Simulation summary

Pt3Si/GaN (0001) metal-semiconductor junction by r2SCAN meta-GGA -> interfacial energy σ 1.17 J/m²